With r2SCAN+rVV10, we obtain for RbAuSe₃ (C2/c) a dNN(Au–Se) of 2.42 Å, a distance between nearest selenium atoms of 2.42 Å and a dNN(Rb–Se) of 3.38 Å. Calculations on GaVMoO₆ (P4₂nm) with r2SCAN+U yield a dNN(V–O) of 1.88 Å, a dNN(Mo–O) of 1.90 Å and a dNN(Ga–O) of 1.94 Å. With r2SCAN+rVV10, we obtain for C₁₄H₁₄O₃S (P1̄) a dNN(C–H) of 1.08 Å, a dNN(C–O) of 1.23 Å, a distance between nearest carbon atoms of 1.36 Å and a dNN(O–S) of 1.45 Å. With DFT (r2SCAN), we obtain for PbAcAg2F8 (P-1) a dNN(Ag–F) of 2.20 Å, a dNN(Ac–F) of 2.48 Å and a dNN(Pb–F) of 2.52 Å. With r2SCAN+rVV10, we obtain for C17H14S (P-1) a dNN(C–H) of 1.08 Å, a distance between nearest carbon atoms of 1.36 Å and a dNN(C–S) of 1.73 Å. With r2SCAN+rVV10, we obtain for Y2SeS2 (Immm) a dNN(Y–S) of 2.72 Å and a dNN(Y–Se) of 2.86 Å. Calculations on RbKTeO₃ (P3̄) with DFT (r2SCAN) yield a dNN(Te–O) of 1.86 Å, a dNN(K–O) of 2.70 Å and a dNN(Rb–O) of 2.97 Å. With DFT (r2SCAN), we obtain for LaAu₃Si (I4mm) a dNN(Au–Si) of 2.38 Å and a dNN(La–Au) of 3.33 Å. With DFT (r2SCAN), we obtain for CsCuF₄ (I4/mcm) a dNN(Cu–F) of 1.75 Å and a dNN(Cs–F) of 3.01 Å. With DFT (r2SCAN), we obtain for TiCo₃Ga₂ (P3̄m1) a dNN(Co–Ga) of 2.48 Å and a dNN(Ti–Co) of 2.50 Å. Calculations on Cs₃CuTeS₉ (Cmce) with r2SCAN+rVV10 yield a distance between nearest sulfur atoms of 2.06 Å, a dNN(Cu–S) of 2.27 Å, a dNN(Te–S) of 2.34 Å and a dNN(Cs–S) of 3.46 Å. With DFT (r2SCAN), we obtain for TiCuZn (P6̄m2) a dNN(Cu–Zn) of 2.46 Å and a distance between nearest titanium atoms of 2.62 Å. With DFT (r2SCAN), we obtain for CrRh₆Al₅ (Immm) a dNN(Rh–Al) of 2.57 Å and a dNN(Cr–Rh) of 2.61 Å. Calculations on InGa₄Sn (P6/mmm) with DFT (r2SCAN) yield a distance between nearest gallium atoms of 2.49 Å, a dNN(Ga–Sn) of 3.24 Å and a dNN(In–Ga) of 3.26 Å. Calculations on Cr₄GaAl (Cmmm) with DFT (r2SCAN) yield a distance between nearest chromium atoms of 2.52 Å, a dNN(Cr–Al) of 2.63 Å and a dNN(Cr–Ga) of 2.63 Å. With r2SCAN+rVV10, we obtain for C12H6O4S2 (P21/c) a dNN(C–H) of 1.08 Å, a distance between nearest carbon atoms of 1.33 Å, a dNN(C–O) of 1.37 Å and a dNN(C–S) of 1.72 Å. With r2SCAN+rVV10, we obtain for Cs₂CaMgBi₂ (P4̄m2) a dNN(Ca–Bi) of 3.12 Å, a dNN(Mg–Bi) of 3.12 Å and a dNN(Cs–Bi) of 3.99 Å. With DFT (r2SCAN), we obtain for BaNi₂Ga₃ (Cmcm) a dNN(Ni–Ga) of 2.43 Å and a dNN(Ba–Ga) of 3.30 Å. Calculations on MnAg₃Zn₄ (P4/mmm) with DFT (r2SCAN) yield a dNN(Mn–Zn) of 2.68 Å and a dNN(Ag–Zn) of 2.75 Å. Calculations on C7H13ClN2O (P-1) with r2SCAN+rVV10 yield a dNN(H–O) of 0.99 Å, a dNN(H–N) of 1.05 Å, a dNN(C–H) of 1.09 Å, a dNN(C–N) of 1.28 Å, a distance between nearest carbon atoms of 1.34 Å and a dNN(H–Cl) of 2.01 Å. With DFT (r2SCAN), we obtain for MnPdAs (Pnma) a dNN(Pd–As) of 2.48 Å and a dNN(Mn–As) of 2.66 Å. Calculations on HfZrGe₄ (Amm2) with DFT (r2SCAN) yield a distance between nearest germanium atoms of 2.58 Å, a dNN(Hf–Ge) of 2.76 Å and a dNN(Zr–Ge) of 2.78 Å. With DFT (r2SCAN), we obtain for Sr₂Rh₃ZnSn₄ (P4̄m2) a dNN(Rh–Sn) of 2.63 Å, a dNN(Zn–Sn) of 2.69 Å and a dNN(Sr–Sn) of 3.47 Å. With DFT (r2SCAN), we obtain for Mg₃Al₄Ge₂ (P6̄2m) a dNN(Al–Ge) of 2.59 Å, a distance between nearest aluminum atoms of 2.69 Å and a dNN(Mg–Al) of 2.84 Å. Calculations on orthorhombic SrZrO₃ (Pnma) with DFT (r2SCAN) yield a dNN(Zr–O) of 2.10 Å and a dNN(Sr–O) of 2.52 Å. Calculations on EuBi₂O₄Cl (P4/mmm) with DFT (r2SCAN) yield a dNN(Bi–O) of 2.23 Å, a dNN(Eu–O) of 2.41 Å and a dNN(Bi–Cl) of 3.40 Å. With DFT (r2SCAN), we obtain for CrCoRuSi (F4̄3m) a dNN(Co–Si) of 2.49 Å and a dNN(Cr–Ru) of 2.49 Å. With DFT (r2SCAN), we obtain for AgIn₂SbO₆ (R3) a dNN(Sb–O) of 1.99 Å, a dNN(In–O) of 2.12 Å and a dNN(Ag–O) of 2.27 Å. Calculations on Ti₄N (Cmmm) with DFT (r2SCAN) yield a dNN(Ti–N) of 2.06 Å. Calculations on Ba₂PdAuP₂ (P6̄m2) with r2SCAN+rVV10 yield a dNN(Au–P) of 2.48 Å, a dNN(Pd–P) of 2.48 Å and a dNN(Ba–Pd) of 3.34 Å. With DFT (r2SCAN), we obtain for Ni5Pd4 (I4/mmm) a distance between nearest nickel atoms of 2.50 Å and a dNN(Ni–Pd) of 2.51 Å. With DFT (r2SCAN), we obtain for La2Pd4Ge3P (P-4m2) a dNN(Pd–Ge) of 2.48 Å, a dNN(Pd–P) of 2.48 Å and a dNN(La–Ge) of 3.25 Å.